Calculated properties

Mn3FeGe2 (Ibam) by r²SCAN => ΔE_hull 8 meV/atom, cohesive energy per atom 3.85 eV/atom, N(EF) 0.70 per eV per atom, Sommerfeld parameter γ from the bare DOS at EF 9.90 mJ/(mol K²), mass density 6.95 g cm⁻³
Rb3CeF8 (I4/mmm) by r²SCAN => ΔE_hull 66 meV/atom, cohesive energy per atom 4.28 eV/atom, N(EF) 0.58 per eV per atom, Sommerfeld parameter γ from the bare DOS at EF 16.4 mJ/(mol K²), mass density 3.82 g cm⁻³
NbMoPd6 (Pmm2, orthorhombic) by r²SCAN => ΔE_hull 45 meV/atom, cohesive energy per atom 4.83 eV/atom, N(EF) 0.62 per eV per atom, Sommerfeld parameter γ from the bare DOS at EF 11.76 mJ/(mol K²), mass density 11.41 g cm⁻³
VNi5Zn2 (I4/mmm, tetragonal) by r²SCAN => ΔE_hull 4 meV/atom, cohesive energy per atom 4.09 eV/atom, N(EF) 0.49 per eV per atom, Sommerfeld parameter γ from the bare DOS at EF 9.20 mJ/(mol K²), mass density 8.79 g cm⁻³
Nb4SnC2Te (P-6m2, hexagonal) by r²SCAN => ΔE_hull 100 meV/atom, cohesive energy per atom 6.27 eV/atom, N(EF) 0.50 per eV per atom, Sommerfeld parameter γ from the bare DOS at EF 9.36 mJ/(mol K²), mass density 8.22 g cm⁻³, E_form (SOC) -0.458 eV/atom
Y3Ga (I-4, tetragonal) by r²SCAN => ΔE_hull 65 meV/atom, cohesive energy per atom 4.14 eV/atom, N(EF) 0.92 per eV per atom, Sommerfeld parameter γ from the bare DOS at EF 8.68 mJ/(mol K²), mass density 4.86 g cm⁻³
ordered BaMg0.5Zn0.5Bi2 (I-4m2, tetragonal) by r²SCAN+rVV10 => ΔE_hull 4 meV/atom, cohesive energy per atom 2.99 eV/atom, N(EF) 0.13 per eV per atom, Sommerfeld parameter γ from the bare DOS at EF 1.20 mJ/(mol K²), mass density 7.61 g cm⁻³, E_form (SOC) -0.710 eV/atom
MgPdZnIn (Pmmm, orthorhombic) by r²SCAN => ΔE_hull 115 meV/atom, cohesive energy per atom 2.77 eV/atom, N(EF) 0.29 per eV per atom, Sommerfeld parameter γ from the bare DOS at EF 2.72 mJ/(mol K²), mass density 7.54 g cm⁻³
V3Sn (Pm-3n, cubic) by r²SCAN => ΔE_hull 0.0 meV/atom, cohesive energy per atom 4.47 eV/atom, N(EF) 0.18 per eV per atom, Sommerfeld parameter γ from the bare DOS at EF 1.68 mJ/(mol K²), mass density 7.10 g cm⁻³, E_form (SOC) -0.147 eV/atom; vs experimental value: formation enthalpy -66.9 kJ/mol (cubic, 298 K)
Ca5Ge2As6 (Pbam) by r²SCAN => ΔE_hull 39 meV/atom, cohesive energy per atom 3.73 eV/atom, N(EF) 0.03 per eV per atom, Sommerfeld parameter γ from the bare DOS at EF 1.0 mJ/(mol K²), mass density 4.16 g cm⁻³
Hf2AuP (R-3m) by r²SCAN => ΔE_hull 106 meV/atom, cohesive energy per atom 5.79 eV/atom, N(EF) 0.36 per eV per atom, Sommerfeld parameter γ from the bare DOS at EF 3.44 mJ/(mol K²), mass density 12.56 g cm⁻³, E_form (SOC) -0.921 eV/atom
Zr4ZnGeC2 (P-6m2) by r²SCAN => ΔE_hull 123 meV/atom, cohesive energy per atom 6.16 eV/atom, N(EF) 0.50 per eV per atom, Sommerfeld parameter γ from the bare DOS at EF 9.44 mJ/(mol K²), mass density 6.50 g cm⁻³
YMg4Al2 (Cmmm, orthorhombic) by r²SCAN => ΔE_hull 112 meV/atom, cohesive energy per atom 2.73 eV/atom, N(EF) 0.36 per eV per atom, Sommerfeld parameter γ from the bare DOS at EF 5.88 mJ/(mol K²), mass density 2.53 g cm⁻³
Ca5PdPt2 (I4/mcm, tetragonal) by r²SCAN => ΔE_hull 7 meV/atom, cohesive energy per atom 4.01 eV/atom, N(EF) 0.37 per eV per atom, Sommerfeld parameter γ from the bare DOS at EF 7.04 mJ/(mol K²), mass density 5.61 g cm⁻³, E_form (SOC) -0.750 eV/atom
Er10Mn13C18 (I-43m, cubic) by r²SCAN => ΔE_hull 0.0 meV/atom, N(EF) 0.14 per eV per atom, Sommerfeld parameter γ from the bare DOS at EF 13.5 mJ/(mol K²), mass density 8.46 g cm⁻³, net magnetic moment excluding 4f moments 4.87 μB per formula unit
Ca11Mg9Zn4 (Cmmm) by r²SCAN => ΔE_hull 42 meV/atom, cohesive energy per atom 1.96 eV/atom, N(EF) 0.81 per eV per atom, Sommerfeld parameter γ from the bare DOS at EF 46.1 mJ/(mol K²), mass density 2.22 g cm⁻³
Ca3Cu4Ga4 (I-43m) by r²SCAN => ΔE_hull 30 meV/atom, cohesive energy per atom 3.37 eV/atom, N(EF) 0.48 per eV per atom, Sommerfeld parameter γ from the bare DOS at EF 12.4 mJ/(mol K²), mass density 5.20 g cm⁻³
TaRu3 (P-6m2, hexagonal) by r²SCAN => ΔE_hull 311 meV/atom, cohesive energy per atom 6.67 eV/atom, N(EF) 0.95 per eV per atom, Sommerfeld parameter γ from the bare DOS at EF 8.96 mJ/(mol K²), mass density 13.73 g cm⁻³, E_form (SOC) 0.038 eV/atom
In2CrF6 (C2/m) by r²SCAN+U+rVV10 => ΔE_hull 49 meV/atom, N(EF) 0.05 per eV per atom, Sommerfeld parameter γ from the bare DOS at EF 0.99 mJ/(mol K²), mass density 5.09 g cm⁻³
Sr3Y3MgS8 (R-3m) by r²SCAN+rVV10 => ΔE_hull 54 meV/atom, cohesive energy per atom 5.33 eV/atom, N(EF) 0.20 per eV per atom, Sommerfeld parameter γ from the bare DOS at EF 7.2 mJ/(mol K²), mass density 3.65 g cm⁻³
Sr6RhAg (P-31c) by r²SCAN => ΔE_hull 24 meV/atom, cohesive energy per atom 2.55 eV/atom, N(EF) 0.71 per eV per atom, Sommerfeld parameter γ from the bare DOS at EF 13.44 mJ/(mol K²), mass density 3.45 g cm⁻³
HfTaGe (P4/nmm, tetragonal) by r²SCAN => ΔE_hull 22 meV/atom, cohesive energy per atom 6.68 eV/atom, N(EF) 0.35 per eV per atom, Sommerfeld parameter γ from the bare DOS at EF 2.49 mJ/(mol K²), mass density 13.11 g cm⁻³, E_form (SOC) -0.621 eV/atom
La2IrPd3Si4 (P-4m2) by r²SCAN => ΔE_hull 42 meV/atom, cohesive energy per atom 5.55 eV/atom, N(EF) 0.51 per eV per atom, Sommerfeld parameter γ from the bare DOS at EF 12.0 mJ/(mol K²), mass density 8.26 g cm⁻³, E_form (SOC) -0.956 eV/atom
Au5InSi (P4/mmm, tetragonal) by r²SCAN => ΔE_hull 27 meV/atom, cohesive energy per atom 3.52 eV/atom, N(EF) 0.29 per eV per atom, Sommerfeld parameter γ from the bare DOS at EF 4.83 mJ/(mol K²), mass density 14.75 g cm⁻³, E_form (SOC) -0.074 eV/atom
La2Rh2Zn3 (C2/m, monoclinic) by r²SCAN => ΔE_hull 26 meV/atom, cohesive energy per atom 3.94 eV/atom, N(EF) 0.47 per eV per atom, Sommerfeld parameter γ from the bare DOS at EF 7.77 mJ/(mol K²), mass density 8.01 g cm⁻³
Ca2NiCu3Ga4 (P-4m2, tetragonal) by r²SCAN => ΔE_hull 36 meV/atom, cohesive energy per atom 3.55 eV/atom, N(EF) 0.45 per eV per atom, Sommerfeld parameter γ from the bare DOS at EF 10.7 mJ/(mol K²), mass density 5.89 g cm⁻³
Pd3VS4 (P-43m) by r²SCAN => ΔE_hull 135 meV/atom, cohesive energy per atom 4.16 eV/atom, N(EF) 1.27 per eV per atom, Sommerfeld parameter γ from the bare DOS at EF 24.00 mJ/(mol K²), mass density 4.57 g cm⁻³
Fe5Ni (P4/mmm, tetragonal) by r²SCAN => ΔE_hull 63 meV/atom, cohesive energy per atom 4.65 eV/atom, N(EF) 0.66 per eV per atom, Sommerfeld parameter γ from the bare DOS at EF 9.36 mJ/(mol K²), mass density 7.96 g cm⁻³
Y2Sn5 (Pmmn) by r²SCAN => ΔE_hull 0.0 meV/atom, cohesive energy per atom 4.06 eV/atom, N(EF) 0.37 per eV per atom, Sommerfeld parameter γ from the bare DOS at EF 6.16 mJ/(mol K²), mass density 6.89 g cm⁻³, E_form (SOC) -0.549 eV/atom
CsAgRu2O8 (R-3) by r²SCAN => ΔE_hull 32 meV/atom, cohesive energy per atom 4.16 eV/atom, N(EF) 0.46 per eV per atom, Sommerfeld parameter γ from the bare DOS at EF 13.2 mJ/(mol K²), mass density 4.47 g cm⁻³
PtGaCrO6 (P42nm, tetragonal) by r²SCAN => ΔE_hull 37 meV/atom, cohesive energy per atom 4.72 eV/atom, N(EF) 0.08 per eV per atom, Sommerfeld parameter γ from the bare DOS at EF 1.62 mJ/(mol K²), mass density 7.60 g cm⁻³, E_form (SOC) -1.506 eV/atom
SrLa3As4 (P2/c, monoclinic) by r²SCAN+rVV10 => ΔE_hull 74 meV/atom, cohesive energy per atom 4.99 eV/atom, N(EF) 0.76 per eV per atom, Sommerfeld parameter γ from the bare DOS at EF 14.24 mJ/(mol K²), mass density 5.59 g cm⁻³